AMSET (on r²SCAN's bands) predicts that orthorhombic Ca2SnO4 (space group Pbam) (wavelength: 193, thickness: 2000, diameter: 50, bias: 3, gap: HSE06, bands: semilocal, shift: 1.24) (remark: with an input set by hand) has an electron mobility in the photodiode of 99.6 cm²/Vs and a hole mobility in the photodiode of 3.7 cm²/Vs.
AMSET (on r²SCAN's bands) predicts that tetragonal Mg2CdO3 (space group I4/mmm) (wavelength: 470, thickness: 500, diameter: 20, bias: 1.2, gap: HSE06, bands: semilocal) has an electron mobility in the photodiode of 144.8 cm²/Vs and a hole mobility in the photodiode of 38.4 cm²/Vs.